Calculated properties

Rb2NaLiCu2As2 in #6; DFT-PBEsol; mean distance from Na to its 8 nearest neighbours 3.026 Å; mean distance from Li to its 8 nearest neighbours 2.958 Å